Simulation summary

Q: What does r2SCAN+rVV10 with HSE06 band edges give for Fm-3m SrSe(100) on F-43m GaSb(100)?
A: The valence-band offset (SrSe minus GaSb) is -1.94 eV and the conduction-band offset (SrSe minus GaSb) is 0.384 eV.

Q: What does r2SCAN+rVV10 with HSE06 band edges give for P21/c NdCuS2(001) on Fm-3m Li2Te(110) (remark: 4f levels left out)?
A: The valence-band offset (NdCuS<sub>2</sub> minus Li<sub>2</sub>Te) is 0.25 eV and the conduction-band offset (NdCuS<sub>2</sub> minus Li<sub>2</sub>Te) is -0.60 eV.

Task: estimate the r2SCAN+rVV10 with HSE06 band edges result for the tetragonal SrS<sub>2</sub>(001)/hexagonal MnTe(10-10) heterojunction.
Answer: valence-band offset (SrS<sub>2</sub> minus MnTe) -1.16 eV and conduction-band offset (SrS<sub>2</sub> minus MnTe) 0.15 eV

Task: estimate the r2SCAN+rVV10 with HSE06 band edges result for the rhombohedral RbSmSe<sub>2</sub>(10-14)/hexagonal AgAlO<sub>2</sub>(11-20) heterojunction (remark: 4f levels left out).
Answer: valence-band offset (RbSmSe<sub>2</sub> minus AgAlO<sub>2</sub>) 1.01 eV and conduction-band offset (RbSmSe<sub>2</sub> minus AgAlO<sub>2</sub>) 0.643 eV

Q: What does r2SCAN+rVV10 with HSE06 band edges give for the tetragonal AgGaSe<sub>2</sub>(101)/tetragonal HgI<sub>2</sub>(001) heterojunction?
A: The valence-band offset (AgGaSe<sub>2</sub> minus HgI<sub>2</sub>) is 0.66 eV and the conduction-band offset (AgGaSe<sub>2</sub> minus HgI<sub>2</sub>) is 0.28 eV.

Task: estimate the r2SCAN+rVV10 with HSE06 band edges result for the rhombohedral Ba<sub>3</sub>Nb<sub>2</sub>O<sub>8</sub>(0001)/hexagonal AlN(10-10) heterojunction.
Answer: valence-band offset (Ba<sub>3</sub>Nb<sub>2</sub>O<sub>8</sub> minus AlN) -3.69 eV

Q: What does r2SCAN+rVV10 with HSE06 band edges give for the cubic SrF<sub>2</sub>(111)/orthorhombic RuGa<sub>2</sub>(001) heterojunction?
A: The valence-band offset (SrF<sub>2</sub> minus RuGa<sub>2</sub>) is -6.13 eV and the conduction-band offset (SrF<sub>2</sub> minus RuGa<sub>2</sub>) is 2.36 eV.

Task: estimate the r2SCAN+rVV10 with HSE06 band edges result for the cubic LuN(100)/cubic Si(100) heterojunction.
Answer: valence-band offset (LuN minus Si) -0.897 eV and conduction-band offset (LuN minus Si) -0.949 eV

Task: estimate the HSE06 result for the tetragonal AgInS<sub>2</sub>(101)/tetragonal CuInSe<sub>2</sub>(101) heterojunction (remark: not checked against measurements).
Answer: valence-band offset (AgInS<sub>2</sub> minus CuInSe<sub>2</sub>) -0.73 eV and conduction-band offset (AgInS<sub>2</sub> minus CuInSe<sub>2</sub>) -0.01 eV

Task: estimate the r2SCAN+rVV10 with HSE06 band edges result for the orthorhombic SiSe<sub>2</sub>(110)/orthorhombic SrHfO<sub>3</sub>(010) heterojunction.
Answer: valence-band offset (SiSe<sub>2</sub> minus SrHfO<sub>3</sub>) 0.33 eV and conduction-band offset (SiSe<sub>2</sub> minus SrHfO<sub>3</sub>) -2.76 eV

Task: estimate the r2SCAN+rVV10 with HSE06 band edges result for the trigonal SnS<sub>2</sub>(0001)/SiO<sub>2</sub>(101) [P4<sub>1</sub>2<sub>1</sub>2] heterojunction.
Answer: valence-band offset (SnS<sub>2</sub> minus SiO<sub>2</sub>) 2.15 eV and conduction-band offset (SnS<sub>2</sub> minus SiO<sub>2</sub>) -3.13 eV

Q: What does r2SCAN+rVV10 with HSE06 band edges give for R-3m Sb2Te2Se(0001) on R-3c GaF3(01-12)?
A: The valence-band offset (Sb<sub>2</sub>Te<sub>2</sub>Se minus GaF<sub>3</sub>) is 7.66 eV and the conduction-band offset (Sb<sub>2</sub>Te<sub>2</sub>Se minus GaF<sub>3</sub>) is 0.102 eV.

Q: What does r2SCAN+rVV10 with HSE06 band edges give for the orthorhombic BeSiN<sub>2</sub>(010)/cubic ZrO<sub>2</sub>(110) heterojunction?
A: The valence-band offset (BeSiN<sub>2</sub> minus ZrO<sub>2</sub>) is 1.19 eV and the conduction-band offset (BeSiN<sub>2</sub> minus ZrO<sub>2</sub>) is 2.69 eV.

Task: estimate the r2SCAN+rVV10 with HSE06 band edges result for the trigonal SnSe<sub>2</sub>(0001)/orthorhombic BaAu<sub>2</sub>P<sub>4</sub>(011) heterojunction.
Answer: valence-band offset (SnSe<sub>2</sub> minus BaAu<sub>2</sub>P<sub>4</sub>) -1.01 eV and conduction-band offset (SnSe<sub>2</sub> minus BaAu<sub>2</sub>P<sub>4</sub>) -0.51 eV

Q: What does r2SCAN+rVV10 with HSE06 band edges give for the cubic SrF<sub>2</sub>(111)/tetragonal PtS(100) heterojunction?
A: The valence-band offset (SrF<sub>2</sub> minus PtS) is -5.17 eV and the conduction-band offset (SrF<sub>2</sub> minus PtS) is 2.33 eV.

Q: What does r2SCAN+rVV10 with HSE06 band edges give for R-3m NaScO2(0001) on P-3m1 SnS2(0001)?
A: The valence-band offset (NaScO<sub>2</sub> minus SnS<sub>2</sub>) is 1.20 eV and the conduction-band offset (NaScO<sub>2</sub> minus SnS<sub>2</sub>) is 4.71 eV.